{"compound": "HfNb3Sn2", "space_group": "Amm2, no. 38", "method": "MACE-MPA-0 (machine-learned potential)", "unit cell volume [Å³]": 238.0, "number of atoms in the cell": 12}
{"compound": "rock-salt BaO", "space_group": "Fm-3m, no. 225", "method": "DFT-LDA", "cell volume V (Z = 4) [Å³]": 162.7, "volume per atom [Å³]": 20.33}
{"compound": "Cu3O4P", "space_group": "P-43m, no. 215", "method": "DFT (r2SCAN)", "unit cell volume (Z = 1) [Å³]": 89.38, "volume per atom [Å³]": 11.17}
{"compound": "BBi3O9Te", "space_group": "P63, no. 173", "method": "DFT (PBE)", "unit-cell volume (28 atoms) [Å³]": 409.6}
{"compound": "ordered In0.4Ga0.6As", "space_group": "R3m, no. 160", "method": "PET-MAD-S 1.6 (machine-learned potential)", "volume of the unit cell (hexagonal axes, 30 atoms) [Å³]": 752.4}
{"compound": "CaLa2Sc", "space_group": "P-3m1, no. 164", "method": "DFT (PBE)", "unit cell volume (Z = 1) [Å³]": 140.1}
{"compound": "B24KSc15", "space_group": "P-62m, no. 189", "method": "r2SCAN+rVV10", "unit cell volume [Å³]": 546.4, "number of formula units Z": 1, "volume per atom [Å³]": 13.66}
{"compound": "BiGa2LaO6", "space_group": "R3, no. 146", "method": "CAM-B3LYP+SOC", "unit-cell volume (hexagonal axes) [Å³]": 359.2, "number of atoms in the cell": 30, "volume per atom [Å³]": 11.97}
{"compound": "BiCe2N2", "space_group": "I4/mmm, no. 139", "method": "DFT (r2SCAN)", "conventional cell volume [Å³]": 216.6, "number of formula units Z": 2}
{"compound": "CMgN3Ti3", "space_group": "Pm-3m, no. 221", "method": "DFT (r2SCAN)", "volume of the unit cell (8 atoms) [Å³]": 77.12}
{"compound": "Br2PoTl4", "space_group": "I-42d, no. 122", "method": "r2SCAN+rVV10", "volume of the unit cell (Z = 4) [Å³]": 960.1}
{"compound": "Ho3Al10", "space_group": "Immm", "method": "DFT (PBE)", "volume of the unit cell [Å³]": 507.5, "number of formula units Z": 2}
{"compound": "Cl9Hg2NiRb3", "space_group": "P-3m1, no. 164", "method": "r2SCAN+U+rVV10", "unit cell volume [Å³]": 399.0, "number of atoms in the cell": 15}
{"compound": "Ca2CuY", "space_group": "Cmcm, no. 63", "method": "DFT (r2SCAN)", "cell volume [Å³]": 518.4, "number of formula units Z": 4}
{"compound": "In5P4Sb", "space_group": "I-4", "method": "MACE-MPA-0 (machine-learned potential)", "conventional cell volume (20 atoms) [Å³]": 563.3, "volume per atom [Å³]": 28.16}
{"compound": "InNaS2", "space_group": "R-3m, no. 166", "method": "DFT-LDA", "unit cell volume (hexagonal axes, Z = 3) [Å³]": 239.3, "volume per atom [Å³]": 19.94}
{"compound": "NbO5V", "space_group": "P4/nmm, no. 129", "method": "r2SCAN+D3(BJ)", "unit cell volume (Z = 2) [Å³]": 183.2}
{"compound": "CaNbNO2", "space_group": "I4/mcm", "method": "DFT (PBEsol)", "conventional cell volume (20 atoms) [Å³]": 240.3}
{"compound": "BFe", "space_group": "Pnma, no. 62", "method": "SevenNet-0 (machine-learned potential)", "conventional cell volume (Z = 4) [Å³]": 63.81}
{"compound": "face-centered cubic Zn", "method": "hybrid DFT (HSE06)", "unit cell volume [Å³]": 60.72, "number of atoms in the cell": 4, "volume per atom [Å³]": 15.18}
{"compound": "Ca2Pt", "space_group": "Pa-3, no. 205", "method": "DFT (PBE)", "cell volume V (12 atoms) [Å³]": 355.2}
{"compound": "Hf3Te", "space_group": "I-4", "method": "DFT (PBEsol)", "unit cell volume [Å³]": 686.0, "number of atoms in the cell": 32, "volume per atom [Å³]": 21.44}
{"compound": "AlIn3N3P", "space_group": "Cm, no. 8", "method": "DFT (r2SCAN)", "unit cell volume [Å³]": 259.5, "number of formula units Z": 2}
{"compound": "Li16N8Nb2O", "space_group": "R-3, no. 148", "method": "DFT (PBE)", "volume of the unit cell (hexagonal axes) [Å³]": 786.2, "number of atoms in the cell": 81}